1. Sr2Ca3As4 (space group P2_1/c): r²SCAN+rVV10 conduction-band density-of-states effective mass 4.6 mₑ, effective density of states at the conduction band edge at 300 K 2.5e+20 cm⁻³, energy separation between the two lowest conduction bands 0.00 eV, hole eff. mass 0.85 mₑ, density-of-states mass md* for holes 1.5 mₑ, effective density of states in the valence band at 300 K 4.6e+19 cm⁻³
2. BaSnSeS (space group P6_3mc): r²SCAN+rVV10 conduction-band density-of-states effective mass 5.9 mₑ, effective density of states at the conduction band edge at 300 K 3.6e+20 cm⁻³, energy separation between the two lowest conduction bands 0.00 eV, hole eff. mass 0.22 mₑ, density-of-states mass md* for holes 0.33 mₑ, effective density of states in the valence band at 300 K 4.8e+18 cm⁻³
3. CaLaCoO4 (space group I4mm): r²SCAN+U conduction-band density-of-states effective mass 2.0 mₑ, effective density of states at the conduction band edge at 300 K 6.9e+19 cm⁻³, energy separation between the two lowest conduction bands 0.66 eV, hole eff. mass 5.1 mₑ, density-of-states mass md* for holes 11 mₑ, effective density of states in the valence band at 300 K 9.2e+20 cm⁻³
4. SrIn2P2 (space group P2_1/m): r²SCAN+rVV10 conduction-band density-of-states effective mass 0.50 mₑ, effective density of states at the conduction band edge at 300 K 8.8e+18 cm⁻³, energy separation between the two lowest conduction bands 0.26 eV, hole eff. mass 0.69 mₑ, density-of-states mass md* for holes 0.97 mₑ, effective density of states in the valence band at 300 K 2.4e+19 cm⁻³
5. Pd3Se2S (space group P4_2/mbc): DFT (r2SCAN) conduction-band density-of-states effective mass 0.51 mₑ, effective density of states at the conduction band edge at 300 K 9.1e+18 cm⁻³, energy separation between the two lowest conduction bands 0.00 eV, hole eff. mass 3.3 mₑ, density-of-states mass md* for holes 5.9 mₑ, effective density of states in the valence band at 300 K 3.6e+20 cm⁻³
6. RbPbBr2Cl (space group I4/mcm): r²SCAN+rVV10 conduction-band density-of-states effective mass 0.60 mₑ, effective density of states at the conduction band edge at 300 K 1.2e+19 cm⁻³, energy separation between the two lowest conduction bands 0.00 eV, hole eff. mass 0.29 mₑ, density-of-states mass md* for holes 0.28 mₑ, effective density of states in the valence band at 300 K 3.7e+18 cm⁻³
7. KTl2NpBr6 (space group P2_1/c): r²SCAN+rVV10 conduction-band density-of-states effective mass 13 mₑ, effective density of states at the conduction band edge at 300 K 1.2e+21 cm⁻³, CB1–CB2 separation within the CBM spin channel 0.00 eV, separation between Ec↑ and Ec↓ 0.69 eV, density-of-states mass md* for holes 17 mₑ, effective density of states in the valence band at 300 K 1.8e+21 cm⁻³
8. CoMn2Ti3(PO4)6 (space group P1): r²SCAN+U conduction-band density-of-states effective mass 14 mₑ, effective density of states at the conduction band edge at 300 K 1.3e+21 cm⁻³, CB1–CB2 separation within the CBM spin channel 0.09 eV, separation between Ec↑ and Ec↓ 0.00 eV, density-of-states mass md* for holes 15 mₑ, effective density of states in the valence band at 300 K 1.4e+21 cm⁻³
9. NaZnVO4 (space group I-4): DFT (r2SCAN) conduction-band density-of-states effective mass 1.8 mₑ, effective density of states at the conduction band edge at 300 K 6.2e+19 cm⁻³, energy separation between the two lowest conduction bands 0.47 eV, hole eff. mass 4.5 mₑ, density-of-states mass md* for holes 11 mₑ, effective density of states in the valence band at 300 K 9.6e+20 cm⁻³
10. CuHgPuO5 (space group C2/c): DFT (r2SCAN) conduction-band density-of-states effective mass 2.8 mₑ, effective density of states at the conduction band edge at 300 K 1.2e+20 cm⁻³, CB1–CB2 separation within the CBM spin channel 0.11 eV, separation between Ec↑ and Ec↓ 1.11 eV, hole eff. mass 3.7 mₑ, density-of-states mass md* for holes 4.1 mₑ
11. Ni3O4 (space group Cmmm): r²SCAN+U conduction-band density-of-states effective mass 0.86 mₑ, effective density of states at the conduction band edge at 300 K 2e+19 cm⁻³, CB1–CB2 separation within the CBM spin channel 0.44 eV, hole eff. mass 2.0 mₑ, density-of-states mass md* for holes 6.7 mₑ, effective density of states in the valence band at 300 K 4.3e+20 cm⁻³
12. LaAgP4O12 (space group P21/c): DFT (r2SCAN) conduction-band density-of-states effective mass 0.64 mₑ, effective density of states at the conduction band edge at 300 K 1.3e+19 cm⁻³, energy separation between the two lowest conduction bands 0.38 eV, density-of-states mass md* for holes 25 mₑ, effective density of states in the valence band at 300 K 3.2e+21 cm⁻³, energy offset between the first and second valence bands 0.00 eV
13. Na2PdSnF8 (space group P-1): DFT (r2SCAN) conduction-band density-of-states effective mass 9.0 mₑ, effective density of states at the conduction band edge at 300 K 6.8e+20 cm⁻³, energy separation between the two lowest conduction bands 1.63 eV, hole eff. mass 15 mₑ, density-of-states mass md* for holes 12 mₑ, effective density of states in the valence band at 300 K 1.1e+21 cm⁻³
14. RaRuTeO6 (space group P312): DFT (r2SCAN) conduction-band density-of-states effective mass 28 mₑ, effective density of states at the conduction band edge at 300 K 3.6e+21 cm⁻³, CB1–CB2 separation within the CBM spin channel 0.00 eV, hole eff. mass 2.6 mₑ, density-of-states mass md* for holes 5.1 mₑ, effective density of states in the valence band at 300 K 2.9e+20 cm⁻³
15. α-NaAlO2: DFT (r2SCAN) conduction-band density-of-states effective mass 0.42 mₑ, effective density of states at the conduction band edge at 300 K 6.7e+18 cm⁻³, energy separation between the two lowest conduction bands 3.44 eV, hole eff. mass 3.0 mₑ, density-of-states mass md* for holes 12 mₑ, effective density of states in the valence band at 300 K 9.9e+20 cm⁻³
16. CsCaHfF7 (space group Cmcm): DFT (r2SCAN) conduction-band density-of-states effective mass 1.1 mₑ, effective density of states at the conduction band edge at 300 K 3e+19 cm⁻³, energy separation between the two lowest conduction bands 0.13 eV, hole eff. mass 15 mₑ, density-of-states mass md* for holes 18 mₑ, effective density of states in the valence band at 300 K 1.9e+21 cm⁻³
17. C16H12 (space group P2_1/c): r²SCAN+rVV10 conduction-band density-of-states effective mass 7.3 mₑ, effective density of states at the conduction band edge at 300 K 4.9e+20 cm⁻³, energy separation between the two lowest conduction bands 0.00 eV, hole eff. mass 4.7 mₑ, density-of-states mass md* for holes 7.5 mₑ, effective density of states in the valence band at 300 K 5.2e+20 cm⁻³
18. RbNaMgP2O7 (space group Pna21): DFT (r2SCAN) conduction-band density-of-states effective mass 0.54 mₑ, effective density of states at the conduction band edge at 300 K 1e+19 cm⁻³, energy separation between the two lowest conduction bands 0.54 eV, hole eff. mass 4.0 mₑ, density-of-states mass md* for holes 8.3 mₑ, effective density of states in the valence band at 300 K 6e+20 cm⁻³
19. Ba2PO3N (space group Pnma): DFT (r2SCAN) conduction-band density-of-states effective mass 2.1 mₑ, effective density of states at the conduction band edge at 300 K 7.8e+19 cm⁻³, energy separation between the two lowest conduction bands 0.02 eV, hole eff. mass 1.5 mₑ, density-of-states mass md* for holes 3.4 mₑ, effective density of states in the valence band at 300 K 1.6e+20 cm⁻³
20. LiInSeS (space group I2_12_12_1): DFT (r2SCAN) conduction-band density-of-states effective mass 0.29 mₑ, effective density of states at the conduction band edge at 300 K 3.9e+18 cm⁻³, energy separation between the two lowest conduction bands 1.31 eV, hole eff. mass 1.1 mₑ, density-of-states mass md* for holes 2.4 mₑ, effective density of states in the valence band at 300 K 9.3e+19 cm⁻³
21. Rb2AgBiF6 (space group P2_1/c): DFT (r2SCAN) conduction-band density-of-states effective mass 1.5 mₑ, effective density of states at the conduction band edge at 300 K 4.7e+19 cm⁻³, energy separation between the two lowest conduction bands 0.00 eV, hole eff. mass 1.2 mₑ, density-of-states mass md* for holes 1.6 mₑ, effective density of states in the valence band at 300 K 5.3e+19 cm⁻³
22. SrMg2O3 (space group Immm): DFT (r2SCAN) conduction-band density-of-states effective mass 0.43 mₑ, effective density of states at the conduction band edge at 300 K 7.1e+18 cm⁻³, energy separation between the two lowest conduction bands 1.64 eV, hole eff. mass 1.1 mₑ, density-of-states mass md* for holes 1.3 mₑ, effective density of states in the valence band at 300 K 3.6e+19 cm⁻³
23. AcGaAlH (space group P3m1): DFT (r2SCAN) conduction-band density-of-states effective mass 0.67 mₑ, effective density of states at the conduction band edge at 300 K 1.4e+19 cm⁻³, energy separation between the two lowest conduction bands 1.53 eV, hole eff. mass 0.16 mₑ, density-of-states mass md* for holes 0.28 mₑ, effective density of states in the valence band at 300 K 3.7e+18 cm⁻³
24. NaCeP2S6 (space group P-1): DFT (r2SCAN) conduction-band density-of-states effective mass 19 mₑ, effective density of states at the conduction band edge at 300 K 2.1e+21 cm⁻³, CB1–CB2 separation within the CBM spin channel 0.00 eV, separation between Ec↑ and Ec↓ 0.73 eV, density-of-states mass md* for holes 16 mₑ, effective density of states in the valence band at 300 K 1.6e+21 cm⁻³
25. CsMgPO4 (space group P2_1/c): DFT (r2SCAN) conduction-band density-of-states effective mass 0.46 mₑ, effective density of states at the conduction band edge at 300 K 7.9e+18 cm⁻³, energy separation between the two lowest conduction bands 1.24 eV, hole eff. mass 8.0 mₑ, density-of-states mass md* for holes 8.9 mₑ, effective density of states in the valence band at 300 K 6.7e+20 cm⁻³
26. Li2In2SiSe6 (space group Cc): r²SCAN+rVV10 conduction-band density-of-states effective mass 0.34 mₑ, effective density of states at the conduction band edge at 300 K 4.9e+18 cm⁻³, energy separation between the two lowest conduction bands 0.52 eV, hole eff. mass 1.3 mₑ, density-of-states mass md* for holes 1.6 mₑ, effective density of states in the valence band at 300 K 5.2e+19 cm⁻³
27. ordered KI0.5Br0.5 (space group R-3m): r²SCAN+rVV10 conduction-band density-of-states effective mass 0.37 mₑ, effective density of states at the conduction band edge at 300 K 5.6e+18 cm⁻³, energy separation between the two lowest conduction bands 1.67 eV, hole eff. mass 2.8 mₑ, density-of-states mass md* for holes 4.9 mₑ, effective density of states in the valence band at 300 K 2.8e+20 cm⁻³
28. Mg3MnO4 (space group I4/mmm): r²SCAN+U conduction-band density-of-states effective mass 0.35 mₑ, effective density of states at the conduction band edge at 300 K 5.2e+18 cm⁻³, CB1–CB2 separation within the CBM spin channel 1.48 eV, hole eff. mass 2.3 mₑ, density-of-states mass md* for holes 6.8 mₑ, effective density of states in the valence band at 300 K 4.5e+20 cm⁻³
29. TlBeScS3 (space group Cmcm): DFT (r2SCAN) conduction-band density-of-states effective mass 3.3 mₑ, effective density of states at the conduction band edge at 300 K 1.5e+20 cm⁻³, energy separation between the two lowest conduction bands 0.00 eV, hole eff. mass 0.61 mₑ, density-of-states mass md* for holes 0.64 mₑ, effective density of states in the valence band at 300 K 1.3e+19 cm⁻³
30. MgAlON (space group Pca2_1): DFT (r2SCAN) conduction-band density-of-states effective mass 0.33 mₑ, effective density of states at the conduction band edge at 300 K 4.8e+18 cm⁻³, energy separation between the two lowest conduction bands 2.87 eV, hole eff. mass 1.7 mₑ, density-of-states mass md* for holes 4.3 mₑ, effective density of states in the valence band at 300 K 2.3e+20 cm⁻³
31. C30H28B2N2O4 (space group P-1): r²SCAN+rVV10 conduction-band density-of-states effective mass 7.7 mₑ, effective density of states at the conduction band edge at 300 K 5.4e+20 cm⁻³, energy separation between the two lowest conduction bands 0.22 eV, hole eff. mass 10 mₑ, density-of-states mass md* for holes 9.3 mₑ, effective density of states in the valence band at 300 K 7.1e+20 cm⁻³
32. C17H20O (space group Cc): r²SCAN+rVV10 conduction-band density-of-states effective mass 13 mₑ, effective density of states at the conduction band edge at 300 K 1.2e+21 cm⁻³, energy separation between the two lowest conduction bands 0.00 eV, hole eff. mass 22 mₑ, density-of-states mass md* for holes 11 mₑ, effective density of states in the valence band at 300 K 9.4e+20 cm⁻³